DFT results

1. monoclinic NiPdTe4 (P2/m), +4.5% shear strain between [001] and [010]: HSE06+D3(BJ) wavenumber of the lowest-lying optical phonon at the Brillouin zone centre (negative if imaginary) 76.57 cm-1
2. tetragonal Pt9MnHf2 (I4/mmm): PET-OMat-S (machine-learned potential) (remark: not the ground state) wavenumber of the lowest-lying optical phonon at the Brillouin zone centre (negative if imaginary) 21.21 cm-1
3. hexagonal Zr2CSb (P6_3/mmc): DFT (PBEsol) wavenumber of the lowest-lying optical phonon at the Brillouin zone centre (negative if imaginary) 79.88 cm-1, phonon contribution to the basal-plane electrical resistivity at room temperature 19.38 μΩ cm, phonon-limited resistivity along the c axis at room temperature 31.54 μΩ cm, λe-ph 0.504, electronic mean free path at room temperature 5.819 nm
4. hexagonal Ga3Cu2Sc (P6/mmm): HSE06 hybrid DFT wavenumber of the lowest-lying optical phonon at the Brillouin zone centre (negative if imaginary) -37.94 cm-1
5. orthorhombic In3Zn3Co3Zr2Hf (Imm2): r2SCAN meta-GGA wavenumber of the lowest-lying optical phonon at the Brillouin zone centre (negative if imaginary) 49.21 cm-1
6. tetragonal CoMg (P4/mmm): HSE06 hybrid DFT wavenumber of the lowest-lying optical phonon at the Brillouin zone centre (negative if imaginary) 222.5 cm-1
7. rhombohedral In3Ga2AsBi4 (R3m): PET-MAD-S 1.6 (machine-learned potential) wavenumber of the lowest-lying optical phonon at the Brillouin zone centre (negative if imaginary) 22.36 cm-1
8. orthorhombic RuP4 (ruthenium tetraphosphide) (C222_1): SevenNet-0 (machine-learned potential) wavenumber of the lowest-lying optical phonon at the Brillouin zone centre (negative if imaginary) 85.51 cm-1
9. SrBiAgSe3 (Cmcm): DFT (PBEsol) wavenumber of the lowest-lying optical phonon at the Brillouin zone centre (negative if imaginary) 28.21 cm-1
10. monoclinic Au2ThRb2Te4 (C2/m): r2SCAN meta-GGA wavenumber of the lowest-lying optical phonon at the Brillouin zone centre (negative if imaginary) 15.74 cm-1
11. rhombohedral Hg3Cd2SSe4 (R3m): MACE-MPA-0 (machine-learned potential) wavenumber of the lowest-lying optical phonon at the Brillouin zone centre (negative if imaginary) 18.09 cm-1
12. Pb3Hg2S4Te (Imm2): PET-OMat-S (machine-learned potential) wavenumber of the lowest-lying optical phonon at the Brillouin zone centre (negative if imaginary) -26.42 cm-1
13. tetragonal Ni2ZrAs2 (I4/mmm): MACE-MPA-0 (machine-learned potential) (remark: doubtful: it relaxed to a cell whose proportions differ from the given one's by over 8%) wavenumber of the lowest-lying optical phonon at the Brillouin zone centre (negative if imaginary) 32.65 cm-1
14. Y2AgGa (Amm2): HSE06 hybrid DFT wavenumber of the lowest-lying optical phonon at the Brillouin zone centre (negative if imaginary) 97.65 cm-1
15. tetragonal Ta2Si (ditantalum silicide) (I4/mcm), -1.2% biaxial strain in the (110) plane: DFT (PBEsol) wavenumber of the lowest-lying optical phonon at the Brillouin zone centre (negative if imaginary) 114.3 cm-1
16. orthorhombic Sn4Rh4CaSr (Cmmm), +3% uniaxial strain along [001]: HSE06 hybrid DFT wavenumber of the lowest-lying optical phonon at the Brillouin zone centre (negative if imaginary) 56.53 cm-1